DFT results

orthorhombic Cr₂NiPt₅ [Pbam] / r2SCAN / field gradient Vzz (Cr) 0.76 ×10²¹ V/m² / field gradient's asymmetry (Cr) 0.13 / quadrupole coupling size (Cr) 2.74 MHz / highest NQR line (Cr) 1.38 MHz / field gradient Vzz (Ni) 2.79 ×10²¹ V/m²